Computed values

We ran r2SCAN on NaCr2CmO8 in I-4m2 and found that its hull distance is 0.0 meV atom⁻¹, its cohesive energy (E_coh) is 5.23 eV/atom, its ρ is 5.04 g/cm^3, its M_tot is 0.00 μB per formula unit and its E_form (SOC) is -2.341 eV/atom. When Cl6InMgTl in P-31c is calculated with r²SCAN+rVV10, the hull distance is 16 meV atom⁻¹, the cohesive energy (E_coh) is 3.29 eV/atom, the ρ is 3.62 g/cm^3 and the E_form (SOC) is -1.641 eV/atom. We ran r2SCAN on MgMnS2 in R3m and found that its hull distance is 27 meV atom⁻¹, its cohesive energy (E_coh) is 4.08 eV/atom and its ρ is 2.69 g/cm^3. We ran r²SCAN+rVV10 on Ca2Cl6KNa in R3 and found that its hull distance is 31 meV atom⁻¹, its cohesive energy (E_coh) is 4.00 eV/atom and its ρ is 2.14 g/cm^3. We ran r²SCAN+rVV10 on PaRb2Se4Sr in P2/m and found that its hull distance is 0.0 meV atom⁻¹, its cohesive energy (E_coh) is 4.48 eV/atom, its ρ is 5.08 g/cm^3 and its E_form (SOC) is -1.822 eV/atom. We ran r2SCAN on Sm2SeO6 in P21/c (remark: 4f levels left out) and found that its hull distance is 0.0 meV atom⁻¹ and its ρ is 6.86 g/cm^3. We ran r2SCAN on Cd2O17P6 in P21/c and found that its hull distance is 2 meV atom⁻¹, its cohesive energy (E_coh) is 4.99 eV/atom and its ρ is 3.19 g/cm^3. When Cs2CuF10H4 in P21/c is calculated with r2SCAN, the hull distance is 0.0 meV atom⁻¹, the cohesive energy (E_coh) is 3.35 eV/atom and the ρ is 3.53 g/cm^3. When Cs3Nd2TbTe6 in C2/m is calculated with r²SCAN+rVV10 (remark: 4f levels left out), the hull distance is 2 meV atom⁻¹, the ρ is 5.52 g/cm^3 and the E_form (SOC) is -1.666 eV/atom. When CaCoNiO9P2 in Pm is calculated with r²SCAN+U, the hull distance is 73 meV atom⁻¹ and the ρ is 3.68 g/cm^3. We ran r²SCAN+U on CaF8MoNa2 in Pmmm and found that its hull distance is 40 meV atom⁻¹ and its ρ is 3.73 g/cm^3. We ran r²SCAN+rVV10 on C5H7N3OS in P-1 and found that its hull distance is 234 meV atom⁻¹, its cohesive energy (E_coh) is 4.56 eV/atom and its ρ is 1.60 g/cm^3. When BaPbRb2Sb2 in Pmc21 is calculated with r²SCAN+rVV10, the hull distance is 0.0 meV atom⁻¹, the cohesive energy (E_coh) is 2.83 eV/atom, the ρ is 5.22 g/cm^3 and the E_form (SOC) is -0.733 eV/atom. We ran r²SCAN+rVV10 on C14H26CdN2O14S2 in P-1 and found that its hull distance is 177 meV atom⁻¹, its cohesive energy (E_coh) is 4.43 eV/atom and its ρ is 1.88 g/cm^3. When Ba2InS5Y in Cmc21 is calculated with r²SCAN+rVV10, the hull distance is 5 meV atom⁻¹, the cohesive energy (E_coh) is 5.03 eV/atom and the ρ is 4.45 g/cm^3. We ran r²SCAN+rVV10 on ClInS4Sb2 in C2/m and found that its hull distance is 0.0 meV atom⁻¹, its cohesive energy (E_coh) is 3.35 eV/atom, its ρ is 4.45 g/cm^3 and its E_form (SOC) is -0.610 eV/atom. We ran r2SCAN on CsLaO2 in P63/mmc and found that its hull distance is 0.0 meV atom⁻¹, its cohesive energy (E_coh) is 5.37 eV/atom and its ρ is 5.96 g/cm^3. We ran r2SCAN on As3LuZn3 in P63/mmc and found that its hull distance is 12 meV atom⁻¹, its cohesive energy (E_coh) is 3.11 eV/atom and its ρ is 6.76 g/cm^3. We ran r²SCAN+rVV10 on BrClHg2S in C2/m and found that its hull distance is 65 meV atom⁻¹, its cohesive energy (E_coh) is 1.96 eV/atom, its ρ is 6.47 g/cm^3 and its E_form (SOC) is -0.492 eV/atom. When NaZnPSe4 in I-4 is calculated with r²SCAN+rVV10, the hull distance is 55 meV atom⁻¹, the cohesive energy (E_coh) is 3.02 eV/atom and the ρ is 3.83 g/cm^3. When BrIO2Y2 in P4mm is calculated with r²SCAN+rVV10, the hull distance is 5 meV atom⁻¹, the cohesive energy (E_coh) is 6.04 eV/atom, the ρ is 5.27 g/cm^3 and the E_form (SOC) is -3.147 eV/atom. When Hg3S2F2 in I213 is calculated with r2SCAN, the hull distance is 0.0 meV atom⁻¹, the cohesive energy (E_coh) is 2.19 eV/atom, the ρ is 8.53 g/cm^3 and the E_form (SOC) is -0.899 eV/atom. Experiment gives Hg3S2F2 (I213) a density of 8.68 g/cm³ (powder, X-ray density). When Na2MnIn2O6 in C2/m is calculated with r²SCAN+U, the hull distance is 56 meV atom⁻¹ and the ρ is 5.08 g/cm^3. We ran r²SCAN+rVV10 on CsMgInAs2 in C2/m and found that its hull distance is 0.0 meV atom⁻¹, its cohesive energy (E_coh) is 2.94 eV/atom and its ρ is 4.39 g/cm^3.